| Crystal | Symmetry | System | Functional | Work function [eV] |
|---|---|---|---|---|
| Rh3O4F | Cm | (010) surface | r2SCAN | 5.33 |